At the r²SCAN+U level, Mg4NiO5 (C2/m) (at 300 K) shows a phonon frequency at which cumulative κ_lat reaches 50% of the total of 111 cm-1 and a phonon frequency at which cumulative κ_lat reaches 90% of the total of 351 cm-1.
At the r²SCAN+rVV10 level, ordered In₀.₅Al₀.₅Sb (R3m, rhombohedral) (temp. 300 K) shows a phonon frequency at which cumulative κ_lat reaches 50% of the total of 40 cm-1 and a phonon frequency at which cumulative κ_lat reaches 90% of the total of 84 cm-1.
According to r²SCAN+U, NiMoO₄ (nickel molybdate) (Cmcm, orthorhombic) (temp. 600 K) has a phonon frequency at which cumulative κ_lat reaches 50% of the total of 68 cm-1 and a phonon frequency at which cumulative κ_lat reaches 90% of the total of 212 cm-1.
At the r2SCAN level, the calcium yttrium arsenide Ca₃YAs₃ (P2₁3, cubic) (temp. 300 K) shows a phonon frequency at which cumulative κ_lat reaches 50% of the total of 53 cm-1 and a phonon frequency at which cumulative κ_lat reaches 90% of the total of 169 cm-1.
According to r²SCAN+U, the iron chromium oxide FeCrO₃ (R3̄, rhombohedral) (temp. 300 K) has a phonon frequency at which cumulative κ_lat reaches 50% of the total of 91 cm-1 and a phonon frequency at which cumulative κ_lat reaches 90% of the total of 229 cm-1.
According to r2SCAN, Zr₂Ni₂GaBi intermetallic (I4̄2d, tetragonal) (temp. 300 K) has a phonon frequency at which cumulative κ_lat reaches 50% of the total of 63 cm-1 and a phonon frequency at which cumulative κ_lat reaches 90% of the total of 138 cm-1.
According to r2SCAN, Al₂BeSiN₄ (I4̄2m, tetragonal) (temp. 300 K) has a phonon frequency at which cumulative κ_lat reaches 50% of the total of 192 cm-1 and a phonon frequency at which cumulative κ_lat reaches 90% of the total of 366 cm-1.
According to r2SCAN, Co₇Mo₆ μ phase (temp. 600 K) has a phonon frequency at which cumulative κ_lat reaches 50% of the total of 87 cm-1 and a phonon frequency at which cumulative κ_lat reaches 90% of the total of 204 cm-1.
According to r2SCAN, ZnPrSbO (P4/nmm, tetragonal) (temp. 600 K) has a phonon frequency at which cumulative κ_lat reaches 50% of the total of 54 cm-1 and a phonon frequency at which cumulative κ_lat reaches 90% of the total of 359 cm-1.
According to r2SCAN, ThWO4(TeO3) (P21/c) (at 300 K) has a phonon frequency at which cumulative κ_lat reaches 50% of the total of 56 cm-1 and a phonon frequency at which cumulative κ_lat reaches 90% of the total of 347 cm-1.
According to r2SCAN, GdCsP₄O₁₂ (P2₁/c, monoclinic) (temp. 600 K) has a phonon frequency at which cumulative κ_lat reaches 50% of the total of 47 cm-1 and a phonon frequency at which cumulative κ_lat reaches 90% of the total of 582 cm-1.
At the r2SCAN level, CuHg2InS4 (Pmn21) (at 300 K) shows a phonon frequency at which cumulative κ_lat reaches 50% of the total of 25 cm-1 and a phonon frequency at which cumulative κ_lat reaches 90% of the total of 95 cm-1.
According to r²SCAN+U, Li3MnO4 (Pmn21) (at 300 K) has a phonon frequency at which cumulative κ_lat reaches 50% of the total of 88 cm-1 and a phonon frequency at which cumulative κ_lat reaches 90% of the total of 228 cm-1.
At the r²SCAN+U level, CrB₂F₈ (C2/c, monoclinic) (temp. 300 K) shows a phonon frequency at which cumulative κ_lat reaches 50% of the total of 43 cm-1.
According to r2SCAN, kyawthuite (bismuth antimonate) (temp. 600 K) has a phonon frequency at which cumulative κ_lat reaches 50% of the total of 53 cm-1 and a phonon frequency at which cumulative κ_lat reaches 90% of the total of 377 cm-1.
At the r2SCAN level, Cr₂MnSe₃S (Cm, monoclinic) (temp. 300 K) shows a phonon frequency at which cumulative κ_lat reaches 50% of the total of 63 cm-1 and a phonon frequency at which cumulative κ_lat reaches 90% of the total of 130 cm-1.
According to r2SCAN, BiLaCaSrO₆ (Pc, monoclinic) (temp. 300 K) has a phonon frequency at which cumulative κ_lat reaches 50% of the total of 43 cm-1 and a phonon frequency at which cumulative κ_lat reaches 90% of the total of 107 cm-1.
At the r2SCAN level, rutile magnesium fluoride (P4₂/mnm, tetragonal) (temp. 600 K) shows a phonon frequency at which cumulative κ_lat reaches 50% of the total of 163 cm-1 and a phonon frequency at which cumulative κ_lat reaches 90% of the total of 341 cm-1.
According to r2SCAN, Mn₇Pd₉ intermetallic (I4/mmm, tetragonal) (temp. 300 K) has a phonon frequency at which cumulative κ_lat reaches 50% of the total of 68 cm-1 and a phonon frequency at which cumulative κ_lat reaches 90% of the total of 139 cm-1.
At the r²SCAN+rVV10 level, IrTe6Cl3 (R-3c) (at 300 K) shows a phonon frequency at which cumulative κ_lat reaches 50% of the total of 29 cm-1 and a phonon frequency at which cumulative κ_lat reaches 90% of the total of 86 cm-1.
At the r²SCAN+U level, the manganese tantalum molybdenum oxide MnTaMoO₆ (P4₂nm, tetragonal) (temp. 600 K) shows a phonon frequency at which cumulative κ_lat reaches 50% of the total of 67 cm-1 and a phonon frequency at which cumulative κ_lat reaches 90% of the total of 242 cm-1.
At the r²SCAN+U level, Cu2FeAsO6 (P1) (at 600 K) shows a phonon frequency at which cumulative κ_lat reaches 50% of the total of 80 cm-1 and a phonon frequency at which cumulative κ_lat reaches 90% of the total of 211 cm-1.
According to r2SCAN, Rh₂MnTe₂Se₂ (C2/m, monoclinic) (temp. 300 K) has a phonon frequency at which cumulative κ_lat reaches 50% of the total of 52 cm-1 and a phonon frequency at which cumulative κ_lat reaches 90% of the total of 110 cm-1.
According to r2SCAN, CaSc₂O₄ (calcium scandate) (Cmcm, orthorhombic) (temp. 600 K) has a phonon frequency at which cumulative κ_lat reaches 50% of the total of 115 cm-1 and a phonon frequency at which cumulative κ_lat reaches 90% of the total of 312 cm-1.